DFT results

- La5Ni3Ga2Si3IF in R3m: a learned potential, on slabs that it relaxed and DFT didn't mean surface energy of the equilibrium shape, from slabs that a learned potential relaxed and DFT didn't 0.52 J/m², share of the equilibrium shape on its main form of face, from slabs that a learned potential relaxed and DFT didn't 71 %, flatness of the equilibrium shape, from slabs that a learned potential relaxed and DFT didn't 4.54, elongation of the equilibrium shape, from slabs that a learned potential relaxed and DFT didn't 1, sphericity of the equilibrium shape, from slabs that a learned potential relaxed and DFT didn't 0.63
- B2C18O4F12 in P21/c: a learned potential, on slabs that it relaxed and DFT didn't mean surface energy of the equilibrium shape, from slabs that a learned potential relaxed and DFT didn't 0.13 J/m², share of the equilibrium shape on its main form of face, from slabs that a learned potential relaxed and DFT didn't 42 %, flatness of the equilibrium shape, from slabs that a learned potential relaxed and DFT didn't 1.11, elongation of the equilibrium shape, from slabs that a learned potential relaxed and DFT didn't 1.34, sphericity of the equilibrium shape, from slabs that a learned potential relaxed and DFT didn't 0.88
- MgIn2Te3 in R3m: a learned potential, on slabs that it relaxed and DFT didn't mean surface energy of the equilibrium shape, from slabs that a learned potential relaxed and DFT didn't 0.35 J/m², share of the equilibrium shape on its main form of face, from slabs that a learned potential relaxed and DFT didn't 28 %, flatness of the equilibrium shape, from slabs that a learned potential relaxed and DFT didn't 1.2, elongation of the equilibrium shape, from slabs that a learned potential relaxed and DFT didn't 1, sphericity of the equilibrium shape, from slabs that a learned potential relaxed and DFT didn't 0.93